First-principles data

According to r2SCAN, orthorhombic La4AgN (#59) has a partial DOS of La 5d states at E_F per eV and La atom of 1.10, a partial DOS of La 4f states at E_F per eV and La atom of 0.088, a partial DOS of Ag 4d states at E_F per eV and Ag atom of 0.045 and a partial DOS of N 2p states at E_F per eV and N atom of 0.081.